Crystal & Symmetry & System & Method & Remark & Result \\
\hline
RuSbAs & Pmn21 & holes & r2SCAN + spin-orbit coupling & The undoped crystal's own electrons and holes change the coefficient by 10 μV/K or more up to 10¹⁹ per cm³ at 600 K and up to 10²⁰ at 900 K, and the second set's often at heavier doping and lower temperature too. Those values hang on the gap, and on giving electrons and holes the same relaxation time. r2SCAN usually makes a gap too narrow. HSE06 gives these bands a gap of 0.72 eV & highest power factor normalised by the relaxation time at 300 K 36 ×10¹⁰ W/(m K² s); highest power factor normalised by the relaxation time at 600 K 89 ×10¹⁰ W/(m K² s); highest power factor normalised by the relaxation time at 900 K 120 ×10¹⁰ W/(m K² s) \\
Al7 N8 Y1 & #8 & conduction electrons & HSE06 + spin-orbit coupling & - & highest power factor normalised by the relaxation time at 300 K 2.2 ×10¹⁰ W/(m K² s); highest power factor normalised by the relaxation time at 600 K 6.2 ×10¹⁰ W/(m K² s); highest power factor normalised by the relaxation time at 900 K 11 ×10¹⁰ W/(m K² s) \\
O6 P1 Sr1 V1 & #14 & positive charge carriers (holes) & HSE06 + spin-orbit coupling & The holes are so heavy that they may hop rather than move in bands, which the calculation assumes & highest power factor normalised by the relaxation time at 300 K 5.5 ×10¹⁰ W/(m K² s); highest power factor normalised by the relaxation time at 600 K 8.1 ×10¹⁰ W/(m K² s); highest power factor normalised by the relaxation time at 900 K 9.0 ×10¹⁰ W/(m K² s) \\
As3 Bi1 Ga4 & #38 & conduction electrons & HSE06 + spin-orbit coupling & - & maximum PF/τ at 300 K with a Seebeck coefficient of at least 100 μV/K in magnitude 2.2 ×10¹⁰ W/(m K² s); maximum PF/τ at 600 K with a Seebeck coefficient of at least 100 μV/K in magnitude 4.8 ×10¹⁰ W/(m K² s) \\
Ag2 Cd1 Sn1 Te4 & #121 & positive charge carriers (holes) & r2SCAN + spin-orbit coupling & The undoped crystal's own electrons and holes change the coefficient by 10 μV/K or more up to 10¹⁹ per cm³ at 300 K, up to 10¹⁹ at 600 K and up to 10²⁰ at 900 K, and the second set's often at heavier doping and lower temperature too. Those values, of which some even have their sign reversed, hang on the gap, and on giving electrons and holes the same relaxation time. r2SCAN usually makes a gap too narrow. HSE06 gives these bands a gap of 0.38 eV & maximum PF/τ at 600 K with a Seebeck coefficient of at least 100 μV/K in magnitude 16 ×10¹⁰ W/(m K² s) \\
Ba2 O6 Sn1 Zr1 & #225 & conduction electrons & r2SCAN + spin-orbit coupling & - & highest power factor normalised by the relaxation time at 300 K 8.3 ×10¹⁰ W/(m K² s); highest power factor normalised by the relaxation time at 600 K 27 ×10¹⁰ W/(m K² s); highest power factor normalised by the relaxation time at 900 K 53 ×10¹⁰ W/(m K² s) \\
Ga2 P4 Sr3 & #58 & conduction electrons & r2SCAN + spin-orbit coupling & The undoped crystal's own electrons and holes change the coefficient by 10 μV/K or more up to 10¹⁸ per cm³ at 900 K, and the second set's often at heavier doping and lower temperature too. Those values hang on the gap, and on giving electrons and holes the same relaxation time. r2SCAN usually makes a gap too narrow. HSE06 gives these bands a gap of 1.20 eV & highest power factor normalised by the relaxation time at 300 K 11 ×10¹⁰ W/(m K² s); highest power factor normalised by the relaxation time at 600 K 24 ×10¹⁰ W/(m K² s); highest power factor normalised by the relaxation time at 900 K 35 ×10¹⁰ W/(m K² s) \\
Pt1 Si1 Ti1 & #216 & positive charge carriers (holes) & r2SCAN + spin-orbit coupling & The undoped crystal's own electrons and holes change the coefficient by 10 μV/K or more up to 10¹⁹ per cm³ at 900 K, and the second set's often at heavier doping and lower temperature too. Those values hang on the gap, and on giving electrons and holes the same relaxation time. HSE06 gives these bands a gap of 1.55 eV & highest power factor normalised by the relaxation time at 300 K 12 ×10¹⁰ W/(m K² s); highest power factor normalised by the relaxation time at 600 K 33 ×10¹⁰ W/(m K² s); highest power factor normalised by the relaxation time at 900 K 58 ×10¹⁰ W/(m K² s) \\